Calculated properties

Compound & Functional & Sommerfeld coefficient γ [mJ/(mol K²)] \\
\hline
Th3P4-type La$_3$S$_4$ & PBEsol with the coupling to phonons & 38.69 \\